Simulation summary

compound  symmetry  theory  remark  result
C30H24CoN8O10  P-1, no. 2  r2SCAN+rVV10  -  hole effective mass parallel to the layers 12 m₀; separation of the two highest valence bands in the VBM spin channel 1.08 eV
YRhPt  Imma, no. 74  r²SCAN  metallic, and in good metals electrons carry most of the heat  κel at 300 K from the Wiedemann–Franz relation 20 W/m·K; B/G 2.44; P-wave velocity VP 4.77 km s⁻¹; transverse wave speed cT 2.45 km s⁻¹; vm 2.75 km s⁻¹; ΘD 312 K; glass limit of κ_lat 0.78 W/m·K
Ag7AuF12  Immm, no. 71  HSE  -  theoretical bandgap 0.00 eV
CsTaW6S14  P-6, no. 174  r2SCAN+rVV10  -  bulk modulus K 34 GPa